Q: What does r2SCAN give for Zr₆ON₂ (Pnnm)?
A: The cell volume V is 290.0 Å³, the number of atoms in the cell is 18 and the volume per atom is 16.11 Å³.